Compound & Space group & Functional & Volume of the conventional unit cell (20 atoms) [Å³] \\
\hline
ordered In$_{0.5}$Ga$_{0.5}$AlO$_3$ & #8 & PBE & 225.3 \\